Computed values

Ga4 Se7 Sn1 (space group Pc) by DFT (r2SCAN) => shortest distance from Sn to its first shell of neighbours 2.775 Å, longest distance from Sn to its first shell of neighbours 3.085 Å